orthorhombic AuRb4H3 (Pmmm, orthorhombic) was studied in r2SCAN+rVV10, where its mean net atomic charge of Rb from Bader analysis equals 0.78 e, its mean net atomic charge of Au from Bader analysis equals -0.79 e and its mean net atomic charge of H from Bader analysis equals -0.77 e.

Within r2SCAN, monoclinic Zr3MgN (C2/m, monoclinic) is found to have a mean net atomic charge of Mg from Bader analysis of 1.01 e, a mean net atomic charge of Zr from Bader analysis of 0.33 e and a mean net atomic charge of N from Bader analysis of -2.00 e.

Within r2SCAN, YNiCu4 (P-6m2) is found to have a mean net atomic charge of Y from Bader analysis of 1.73 e, a mean net atomic charge of Ni from Bader analysis of -0.48 e and a mean net atomic charge of Cu from Bader analysis of -0.31 e.

Within r2SCAN, tetragonal SnIrCa (P4/nmm, tetragonal) is found to have a mean net atomic charge of Ca from Bader analysis of 1.36 e, a mean net atomic charge of Ir from Bader analysis of -1.15 e and a mean net atomic charge of Sn from Bader analysis of -0.21 e.

Within r2SCAN, hexagonal Zn2Cu3La (P6/mmm, hexagonal) is found to have a mean net atomic charge of La from Bader analysis of 1.43 e, a mean net atomic charge of Cu from Bader analysis of -0.40 e and a mean net atomic charge of Zn from Bader analysis of -0.12 e.

monoclinic CmTa2O7 (C2/m, monoclinic) was studied in r2SCAN, where its average Bader charge of Cm equals 2.37 e, its mean net atomic charge of Ta from Bader analysis equals 3.04 e and its mean net atomic charge of O from Bader analysis equals -1.21 e.

Within r2SCAN+rVV10, C12H20Si2 (C2221) is found to have a mean net atomic charge of Si from Bader analysis of 2.16 e, a mean net atomic charge of C from Bader analysis of -0.42 e and a mean net atomic charge of H from Bader analysis of 0.03 e.

Within r2SCAN, trigonal potassium pentavanadate (P31m, trigonal) is found to have a mean net atomic charge of K from Bader analysis of 0.90 e, a mean net atomic charge of V from Bader analysis of 2.29 e and a mean net atomic charge of O from Bader analysis of -1.01 e.

monoclinic FeNi2Ge (P2_1/m, monoclinic) was studied in r2SCAN, where its mean net atomic charge of Ni from Bader analysis equals -0.15 e, its mean net atomic charge of Fe from Bader analysis equals 0.35 e and its mean net atomic charge of Ge from Bader analysis equals -0.05 e.

Within r2SCAN+rVV10, triclinic C30H44P2PtS2 (P-1, triclinic) is found to have a mean net atomic charge of Pt from Bader analysis of 0.19 e, a mean net atomic charge of P from Bader analysis of 1.92 e and a mean net atomic charge of S from Bader analysis of 0.08 e.

Zr2Te3 (C2/m) was studied in r2SCAN+rVV10, where its mean net atomic charge of Zr from Bader analysis equals 1.62 e and its mean net atomic charge of Te from Bader analysis equals -1.08 e.

Within r2SCAN, Lu(IO3)3 (P21/c) is found to have a mean net atomic charge of Lu from Bader analysis of 2.32 e, a mean net atomic charge of I from Bader analysis of 2.74 e and a mean net atomic charge of O from Bader analysis of -1.17 e.

tetragonal PuGd3B24 (P4/mmm, tetragonal) was studied in r2SCAN, where its mean net atomic charge of Gd from Bader analysis equals 1.83 e, its mean net atomic charge of Pu from Bader analysis equals 1.61 e and its mean net atomic charge of B from Bader analysis equals -0.30 e.

Within r2SCAN, orthorhombic GaZr3O (Cmcm, orthorhombic) is found to have a mean net atomic charge of Zr from Bader analysis of 1.10 e, a mean net atomic charge of Ga from Bader analysis of -1.80 e and a mean net atomic charge of O from Bader analysis of -1.50 e.

orthorhombic VSc3C4 (Immm, orthorhombic) was studied in r2SCAN, where its mean net atomic charge of Sc from Bader analysis equals 1.63 e, its mean net atomic charge of V from Bader analysis equals 0.78 e and its mean net atomic charge of C from Bader analysis equals -1.42 e.

Within r2SCAN, hexagonal Hf4C2BiSb (P-6m2, hexagonal) is found to have a mean net atomic charge of Hf from Bader analysis of 1.67 e, a mean net atomic charge of C from Bader analysis of -2.30 e, a mean net atomic charge of Bi from Bader analysis of -0.96 e and a mean net atomic charge of Sb from Bader analysis of -1.13 e.

tetragonal Al2Pt2Sr (I4/mmm, tetragonal) was studied in r2SCAN, where its mean net atomic charge of Sr from Bader analysis equals 1.41 e, its mean net atomic charge of Pt from Bader analysis equals -2.61 e and its mean net atomic charge of Al from Bader analysis equals 1.91 e.

rhombohedral AuSr2O2F (R-3m, rhombohedral) was studied in r2SCAN, where its mean net atomic charge of Sr from Bader analysis equals 1.62 e, its mean net atomic charge of Au from Bader analysis equals 0.21 e, its mean net atomic charge of O from Bader analysis equals -1.28 e and its mean net atomic charge of F from Bader analysis equals -0.88 e.

NaCuZrTeSe2 (Cmcm) was studied in r2SCAN, where its mean net atomic charge of Na from Bader analysis equals 0.87 e, its mean net atomic charge of Cu from Bader analysis equals 0.21 e, its mean net atomic charge of Zr from Bader analysis equals 1.96 e, its mean net atomic charge of Te from Bader analysis equals -0.87 e and its mean net atomic charge of Se from Bader analysis equals -1.08 e.

Within r2SCAN, orthorhombic SrBa3 (Cmcm, orthorhombic) is found to have a mean net atomic charge of Ba from Bader analysis of 0.17 e and a mean net atomic charge of Sr from Bader analysis of -0.50 e.

rhombohedral trilithium diindium tris(phosphate) was studied in r2SCAN, where its mean net atomic charge of Li from Bader analysis equals 0.91 e, its mean net atomic charge of In from Bader analysis equals 2.12 e, its mean net atomic charge of P from Bader analysis equals 3.88 e and its mean net atomic charge of O from Bader analysis equals -1.55 e.

orthorhombic FeTi3B7 (Cmcm, orthorhombic) was studied in r2SCAN, where its mean net atomic charge of Ti from Bader analysis equals 1.52 e, its mean net atomic charge of Fe from Bader analysis equals 0.34 e and its mean net atomic charge of B from Bader analysis equals -0.70 e.

Within r2SCAN, orthorhombic AlAgTi (Cmcm, orthorhombic) is found to have a mean net atomic charge of Ti from Bader analysis of 0.92 e, a mean net atomic charge of Ag from Bader analysis of -0.90 e and a mean net atomic charge of Al from Bader analysis of -0.02 e.

Within r2SCAN+U+rVV10, monoclinic NH4CuPO4·H2O (P2_1/c, monoclinic) is found to have a mean net atomic charge of N from Bader analysis of -1.23 e, a mean net atomic charge of H from Bader analysis of 0.55 e, a mean net atomic charge of Cu from Bader analysis of 1.30 e, a mean net atomic charge of P from Bader analysis of 3.87 e and a mean net atomic charge of O from Bader analysis of -1.45 e.

Within r2SCAN, hexagonal Rh6YbP4 (P-6, hexagonal) is found to have a mean net atomic charge of Yb from Bader analysis of 1.53 e, a mean net atomic charge of Rh from Bader analysis of -0.13 e and a mean net atomic charge of P from Bader analysis of -0.19 e.

Within r2SCAN+rVV10, orthorhombic N2H7PO4 (P2_12_12_1, orthorhombic) is found to have a mean net atomic charge of P from Bader analysis of 3.87 e, a mean net atomic charge of O from Bader analysis of -1.51 e, a mean net atomic charge of N from Bader analysis of -0.81 e and a mean net atomic charge of H from Bader analysis of 0.54 e.

Within r2SCAN, monoclinic Ce2OC2N4 (C2/c, monoclinic) is found to have a mean net atomic charge of Ce from Bader analysis of 2.14 e, a mean net atomic charge of C from Bader analysis of 1.69 e, a mean net atomic charge of O from Bader analysis of -1.33 e and a mean net atomic charge of N from Bader analysis of -1.58 e.

Within r2SCAN, monoclinic Ni8FeB2 (C2/m, monoclinic) is found to have a mean net atomic charge of Fe from Bader analysis of 0.50 e, a mean net atomic charge of Ni from Bader analysis of 0.00 e and a mean net atomic charge of B from Bader analysis of -0.25 e.

Within r2SCAN, tetragonal PtRh3Sr2As4 (P-4m2, tetragonal) is found to have a mean net atomic charge of Sr from Bader analysis of 1.41 e, a mean net atomic charge of Rh from Bader analysis of -0.42 e, a mean net atomic charge of Pt from Bader analysis of -0.64 e and a mean net atomic charge of As from Bader analysis of -0.23 e.

monoclinic Cr3InS5 (C2/m, monoclinic) was studied in r2SCAN, where its mean net atomic charge of In from Bader analysis equals 0.74 e, its mean net atomic charge of Cr from Bader analysis equals 1.39 e and its mean net atomic charge of S from Bader analysis equals -0.98 e.

ErNi4Au (F-43m) was studied in r2SCAN, where its mean net atomic charge of Er from Bader analysis equals 1.61 e, its mean net atomic charge of Ni from Bader analysis equals -0.23 e and its mean net atomic charge of Au from Bader analysis equals -0.70 e.

monoclinic Cr4Rb2O13 (P2_1/c, monoclinic) was studied in r2SCAN, where its mean net atomic charge of Rb from Bader analysis equals 0.92 e, its mean net atomic charge of Cr from Bader analysis equals 2.18 e and its mean net atomic charge of O from Bader analysis equals -0.81 e.